According to r²SCAN+rVV10, rhombohedral Bi(0001) on a fcc Cu(111) substrate has an interface separation energy of 1.23 J m⁻², a shortest distance across the interface of 2.62 angstrom and a contact potential difference Φ(Bi) − Φ(Cu) of -0.771 eV.
According to HSE06+BSE, Ba2CdF6 (I4/mmm) (on the lattice of Ba2MgF6) has a binding energy of the first direct exciton of 0.895 eV, an E_opt (first bright exciton) of 6.726 eV and a n(589 nm) with excitonic effects of 1.665.